compound & space group & method & bulk modulus B$_0$ [GPa] \\
\hline
Zn$_4$Au$_{12}$La$_4$Ba$_3$Cs & #191 & r2SCAN meta-GGA & 54 \\
GaZnAg$_2$Sc$_4$ & #166 & MACE-MPA-0 (machine-learned potential) & 68 \\
Cu$_2$PO$_4$F & #15 & r2SCAN+U+rVV10 & 144 \\
GaRb$_2$AgF$_6$ & #164 & PET-MAD-S 1.6 (machine-learned potential) & 21 \\
Sc2CF2 & P-3m1 & r2SCAN+rVV10 & 89 \\
AgCu$_2$CaAs$_2$ & #164 & r2SCAN meta-GGA & 75 \\
Ru$_3$Nb$_2$Sc & #123 & r2SCAN meta-GGA & 208 \\
CaPS4 & P-1 & r2SCAN+rVV10 & 17 \\
Ru$_2$Ca$_2$Si$_2$C & #12 & r2SCAN meta-GGA & 97 \\
caesium iodate & #160 & r2SCAN meta-GGA & 23 \\
InAs$_2$Se$_6$ & #15 & r2SCAN+rVV10 & 15 \\
NiY$_3$Te & #12 & r2SCAN+rVV10 & 60 \\